{"compound": "LiSrP", "space_group": "P63/mmc", "method": "r²SCAN", "E_f [eV/atom]": -1.16}
{"compound": "InGaZnO4", "space_group": "P2/m", "system": "Al on Ga's site next to N on O's site, an ordered alloy", "method": "r²SCAN", "(0/2+) charge transition level above the VBM [eV]": 0.05, "(-/0) charge transition level above the VBM [eV]": 1.40}
{"compound": "ZnMoNb₂", "space_group": "P4/mmm", "system": "-1.5% uniaxial strain along [110]", "method": "GGA-PBEsol", "D(E) averaged from about 0.2 eV below to about 0.2 eV above EF [states/eV per atom]": 0.491, "strain energy [meV/atom]": 2.376, "uniaxial stress (tension positive) [GPa]": -3.292}
{"compound": "I41/a BaMoO4(001) on R-3m NaYS2(10-14)", "method": "r²SCAN+rVV10 with HSE06 band edges", "valence-band edge of BaMoO₄ above that of NaYS₂ [eV]": -2.64, "conduction-band edge of BaMoO₄ above that of NaYS₂ [eV]": -0.298}
{"compound": "PtCa₃", "space_group": "Pnma", "method": "r²SCAN", "per-atom electron population of the occupied Pt(5d) states": 9.5, "centre of gravity of the occupied Pt 5d states with respect to the Fermi energy [eV]": -3.06}
{"compound": "BiSn₄La₃", "space_group": "I4/mcm", "method": "r²SCAN", "E_f [eV/atom]": -0.85}
{"compound": "Ba2Mg6Au3", "space_group": "P-62m", "method": "r²SCAN", "computed Eg^SOC [eV]": 0.00}
{"compound": "InAsS₄", "space_group": "I4̄", "method": "r²SCAN", "remark": "signs depend on the cell's orientation", "d14 coefficient for second-harmonic generation [pm/V]": -31.5, "d31 coefficient for second-harmonic generation [pm/V]": -20.8}